Simulation summary

HSE06 gives orthorhombic perovskite NdGaO$_{3}$ (remark: without spin-orbit coupling) a minimum vertical separation between the two lowest conduction bands near the CBM (HSE06, up to 5 eV) of 1.04 eV.